| Compound | Symmetry | Theory | Result |
|---|---|---|---|
| chalcopyrite copper gallium diselenide | - | DFT (r2SCAN) | mean on-site interatomic force constant (IFC) for Cu 65 N/m; mean on-site interatomic force constant (IFC) for Ga 149 N/m; mean on-site interatomic force constant (IFC) for Se 146 N/m |
| layered perovskite Sr₂VO₄ | - | r²SCAN+U | mean on-site interatomic force constant (IFC) for Sr 124 N/m; mean on-site interatomic force constant (IFC) for V 353 N/m; mean on-site interatomic force constant (IFC) for O 163 N/m |
| Cs3Tb2Br9 | R-3c | r²SCAN+rVV10 | mean on-site interatomic force constant (IFC) for Cs 17 N/m; mean on-site interatomic force constant (IFC) for Tb 158 N/m; mean on-site interatomic force constant (IFC) for Br 55 N/m |
| SrCa4S5 | C2/m | DFT (r2SCAN) | mean on-site interatomic force constant (IFC) for Sr 103 N/m; mean on-site interatomic force constant (IFC) for Ca 85 N/m; mean on-site interatomic force constant (IFC) for S 90 N/m |
| Ba₂Nb₁₅O₃₂ | R-3 | DFT (r2SCAN) | mean on-site interatomic force constant (IFC) for Ba 49 N/m; mean on-site interatomic force constant (IFC) for Nb 385 N/m; mean on-site interatomic force constant (IFC) for O 191 N/m |
| LaCoIrO₆ | P312 | r²SCAN+U | mean on-site interatomic force constant (IFC) for La 122 N/m; mean on-site interatomic force constant (IFC) for Co 441 N/m; mean on-site interatomic force constant (IFC) for Ir 735 N/m; mean on-site interatomic force constant (IFC) for O 218 N/m |
| rhombohedral Bi2Se3 | R-3m | r²SCAN+rVV10 | mean on-site interatomic force constant (IFC) for Bi 87 N/m; mean on-site interatomic force constant (IFC) for Se 75 N/m |
| Ba₅Nb₃O₃F₂₀ | P6₃/m | DFT (r2SCAN) | mean on-site interatomic force constant (IFC) for Ba 97 N/m; mean on-site interatomic force constant (IFC) for Nb 653 N/m; mean on-site interatomic force constant (IFC) for O 266 N/m; mean on-site interatomic force constant (IFC) for F 110 N/m |
| Sr₂MnMoO₆ | I4/m | r²SCAN+U | mean on-site interatomic force constant (IFC) for Sr 101 N/m; mean on-site interatomic force constant (IFC) for Mn 289 N/m; mean on-site interatomic force constant (IFC) for Mo 468 N/m; mean on-site interatomic force constant (IFC) for O 172 N/m |
| calcium magnesium silicide | Pnma | DFT (r2SCAN) | mean on-site interatomic force constant (IFC) for Ca 67 N/m; mean on-site interatomic force constant (IFC) for Mg 77 N/m; mean on-site interatomic force constant (IFC) for Si 90 N/m |
| InGa7N8 | Cm | DFT (r2SCAN) | mean on-site interatomic force constant (IFC) for In 314 N/m; mean on-site interatomic force constant (IFC) for Ga 288 N/m; mean on-site interatomic force constant (IFC) for N 295 N/m |
| SrTi(PO₄)₂ | C2/c | DFT (r2SCAN) | mean on-site interatomic force constant (IFC) for Sr 85 N/m; mean on-site interatomic force constant (IFC) for Ti 392 N/m; mean on-site interatomic force constant (IFC) for P 993 N/m; mean on-site interatomic force constant (IFC) for O 343 N/m |
| HoBi₂O₄Br | P4/mmm | DFT (r2SCAN) | mean on-site interatomic force constant (IFC) for Ho 186 N/m; mean on-site interatomic force constant (IFC) for Bi 219 N/m; mean on-site interatomic force constant (IFC) for O 158 N/m; mean on-site interatomic force constant (IFC) for Br 36 N/m |
| NiRuSbO₆ | P-31c | r²SCAN+U | mean on-site interatomic force constant (IFC) for Ni 125 N/m; mean on-site interatomic force constant (IFC) for Ru 603 N/m; mean on-site interatomic force constant (IFC) for Sb 528 N/m; mean on-site interatomic force constant (IFC) for O 236 N/m |
| PbTm2S4 | Pnma | DFT (r2SCAN) | mean on-site interatomic force constant (IFC) for Pb 39 N/m; mean on-site interatomic force constant (IFC) for Tm 136 N/m; mean on-site interatomic force constant (IFC) for S 101 N/m |
| BaFeF₄ | Cmc2₁ | r²SCAN+U | mean on-site interatomic force constant (IFC) for Ba 102 N/m; mean on-site interatomic force constant (IFC) for Fe 196 N/m; mean on-site interatomic force constant (IFC) for F 81 N/m |
| AlB2-type scandium diboride | - | DFT (r2SCAN) | mean on-site interatomic force constant (IFC) for Sc 220 N/m; mean on-site interatomic force constant (IFC) for B 234 N/m |
| Ba₄Sn₃O₁₀ | I4/mmm | DFT (r2SCAN) | mean on-site interatomic force constant (IFC) for Ba 110 N/m; mean on-site interatomic force constant (IFC) for Sn 406 N/m; mean on-site interatomic force constant (IFC) for O 157 N/m |
| Ni₂ZrSnO₆ | R3 | r²SCAN+U | mean on-site interatomic force constant (IFC) for Ni 191 N/m; mean on-site interatomic force constant (IFC) for Zr 332 N/m; mean on-site interatomic force constant (IFC) for Sn 411 N/m; mean on-site interatomic force constant (IFC) for O 206 N/m |
| Sr2Bi2Se5 | P-3m1 | r²SCAN+rVV10 | mean on-site interatomic force constant (IFC) for Sr 84 N/m; mean on-site interatomic force constant (IFC) for Bi 82 N/m; mean on-site interatomic force constant (IFC) for Se 74 N/m |
| AgMgGaSe₃ | Cm | r²SCAN+rVV10 | mean on-site interatomic force constant (IFC) for Ag 52 N/m; mean on-site interatomic force constant (IFC) for Mg 102 N/m; mean on-site interatomic force constant (IFC) for Ga 150 N/m; mean on-site interatomic force constant (IFC) for Se 128 N/m |
| half-Heusler MgCuSn | - | DFT (r2SCAN) | mean on-site interatomic force constant (IFC) for Mg 67 N/m; mean on-site interatomic force constant (IFC) for Cu 92 N/m; mean on-site interatomic force constant (IFC) for Sn 100 N/m |
| MgRu₂O₆ | P-31m | DFT (r2SCAN) | mean on-site interatomic force constant (IFC) for Mg 103 N/m; mean on-site interatomic force constant (IFC) for Ru 463 N/m; mean on-site interatomic force constant (IFC) for O 213 N/m |
| TmFeO3 | Pnma | r²SCAN+U | mean on-site interatomic force constant (IFC) for Tm 230 N/m; mean on-site interatomic force constant (IFC) for Fe 261 N/m; mean on-site interatomic force constant (IFC) for O 188 N/m |